DFT results

PtWSe3 (platinum tungsten selenide) (P312, #149) by r2SCAN+rVV10 => unit cell volume 1238 Å³, number of formula units Z 12
Heusler AlVMn2 by DFT (PBEsol) => volume of the unit cell (Z = 4) 189.3 Å³
intermetallic La2Zn2AlIn (Cm, #8) by r2SCAN+D3(BJ) => unit cell volume 285.0 Å³, number of formula units Z 2
intermetallic Ag3Pt (Pm-3m, #221) by rev-vdW-DF2 => cell volume 67.90 Å³, number of formula units Z 1
B2 MgSc (Pm-3m, #221) by r2SCAN meta-GGA => unit cell volume (2 atoms) 46.58 Å³, volume per atom 23.29 Å³
PrNa2AsSe2S2 (P21, #4) by r2SCAN+rVV10 => cell volume 389.0 Å³, number of atoms in the cell 16
HfTi3Mn2 (P4/mmm) by r2SCAN meta-GGA => unit cell volume 91.54 Å³, number of formula units Z 1
BaAlO4B (Cccm, #66) by r2SCAN meta-GGA => unit-cell volume (56 atoms) 883.7 Å³
ordered Al0.5Ga0.5Sb (P-4m2, #115) by PET-OMAD-S (machine-learned potential) => unit cell volume (4 atoms) 115.3 Å³
fcc Co by DFT (PBE) (remark: doubtful) => unit cell volume 41.44 Å³, number of atoms in the cell 4
BiAsTe (Pnma) by r2SCAN meta-GGA => conventional cell volume 379.7 Å³, number of atoms in the cell 12
AgGe15Te8Se8 (P1, #1) by r2SCAN meta-GGA => cell volume V (Z = 1) 832.0 Å³
Pb3Sn2ZnS6 (C2/m) by DFT (PBEsol) => cell volume 563.2 Å³, number of formula units Z 2
Th3Pd5-type Er3Si5 by r2SCAN meta-GGA => volume of the conventional unit cell 151.6 Å³, number of atoms in the cell 8
cubic antiperovskite Ca3NAs by DFT-LDA => unit cell volume (5 atoms) 100.9 Å³
Hf3CN (R3m) by r2SCAN+D3(BJ)-ATM => cell volume V (hexagonal axes, Z = 3) 214.0 Å³